Calculated properties

We ran r2SCAN+SOC on free holes in MgZn2(AsO4)2 (P2_1/c) and found that its Seebeck coefficient at 900 K (doping 1e+18 per cm³) is 827 μV/K, its Seebeck coefficient at 900 K (doping 1e+19 per cm³) is 629 μV/K, its Seebeck coefficient at 900 K (doping 1e+20 per cm³) is 430 μV/K and its Seebeck coefficient at 900 K (doping 1e+21 per cm³) is 230 μV/K.

We ran r2SCAN+SOC on electrons in PbO (Pnma) and found that its Seebeck coefficient at 900 K (doping 1e+18 per cm³) is -618 μV/K, its Seebeck coefficient at 900 K (doping 1e+19 per cm³) is -421 μV/K, its Seebeck coefficient at 900 K (doping 1e+20 per cm³) is -232 μV/K and its Seebeck coefficient at 900 K (doping 1e+21 per cm³) is -83 μV/K.